When zinc blende GaBi is calculated with Meep, on r²SCAN+rVV10, the extinction ratio of the wire-grid polarizer at 365 nm is 49.9 dB and the TM transmittance of the wire grid at 365 nm is 59 %.